DFT results

| compound | space group | functional | result |
|---|---|---|---|
| tetragonal Al3 Ga2 Ge1 Ti2 | P-4m2 | DFT-r2SCAN | total magnetic moment 0.00 μB per formula unit |
| cubic Co4 Cu3 O12 Zn1 | Im-3 | r2SCAN+U | net magnetic moment 0.38 μB per formula unit |